r2SCAN+rVV10 run on Fe1 I4 Li1 in #112 finished: volume of the unit cell (Z = 2) = 451.3 Å³
r2SCANh run on Au1 Lu1 O2 in #194 finished: volume of the unit cell = 124.8 Å³, number of formula units Z = 2
rVV10 run on ordered BiI0.5Br2.5 in #1 finished: volume of the unit cell (8 atoms) = 293.4 Å³
GGA-PBEsol run on anatase-type ZrO2 in I41/amd finished: volume of the unit cell = 170.7 Å³, number of atoms in the cell = 12
r²SCAN run on B4 Ca1 Fe1 in #55 finished: volume of the unit cell = 225.8 Å³, number of atoms in the cell = 24
HSE run on In1 Pd1 Sr1 Zn2 in #44 finished: volume of the unit cell = 224.2 Å³, number of formula units Z = 2
GGA-PBEsol run on As1 Sb1 Sc1 in #129 finished: volume of the unit cell (Z = 2) = 131.1 Å³
MACE-MPA-0 (machine-learned potential) run on Ir3 Pt1 Rh3 in #148 finished: volume of the unit cell (hexagonal axes) = 604.5 Å³, number of formula units Z = 6